Calculated properties

Crystal, Symmetry, Theory, Result
orthorhombic SrRuO₃, "Cmcm, orthorhombic", LDA, unit cell volume (Z = 4) 231.2 Å³
InGaP6O18, P1, PBE, unit cell volume (26 atoms) 343.4 Å³
monoclinic LaAlSiO₅, "C2/c, monoclinic", HSE06, unit cell volume 365.6 Å³; number of atoms in the cell 32
rhombohedral NaVSe₂, "R-3m, rhombohedral", LDA, "unit cell volume (hexagonal axes, Z = 3) 235.8 Å³"
LuCuAl, P63/mmc, HISS+SOC, unit cell volume 112.6 Å³; number of formula units Z 2
hexagonal CuCrSe₂, "P6₃mc, hexagonal", r2SCAN, unit cell volume 152.8 Å³; number of atoms in the cell 8
cubic Na₃AsS₄, "I-43m, cubic", PET-MAD-S 1.6 (machine-learned potential), unit cell volume 349.9 Å³; number of atoms in the cell 16
CuNb3O8, P21/c, optB88-vdW, unit cell volume (Z = 4) 563.0 Å³
tetragonal Hf₄MnBi₂, "I4/mcm, tetragonal", r²SCAN+rVV10, unit cell volume 633.9 Å³; number of formula units Z 4
cubic CsLiSO₄, "F-43m, cubic", SevenNet-l3i5 (machine-learned potential), unit cell volume (28 atoms) 495.8 Å³
rock-salt ScBi, Fm-3m, PET-MAD-S 1.6 (machine-learned potential), unit cell volume 218.3 Å³; number of formula units Z 4; volume per atom 27.28 Å³
tetragonal VIr₅, "P4/mmm, tetragonal", PBEsol, unit cell volume 83.06 Å³; number of atoms in the cell 6